Computed values

Sn3Ge3Pb2 in R3m; PET-OMAD-S (machine-learned potential) (remark: without LO-TO splitting); highest Γ-point phonon frequency 230 cm-1